Calculated properties

| crystal | symmetry | theory | width of the hyperbolic frequency range [eV] | average interband ε₂ between 800 and 2500 nm |
|---|---|---|---|---|
| Nb$_{5}$W$_{4}$Al | #123 | r2SCAN | 0.00 | 61 |